Simulation summary

## B8 aluminum phosphide, under biaxial strain of +0.5% in the (0001) plane
r²SCAN results
calculated band gap E_g: 0.00 eV
lab value: unstrained AlP (phase not stated): band gap = 2.45 eV (approximate)

## hexagonal LaAu₂ (space group P6/mmm)
r²SCAN results
ρ: 12.14 g/cm³
E_coh per atom: 4.48 eV/atom
total density of states (TDOS) at E_F: 0.72 per eV per atom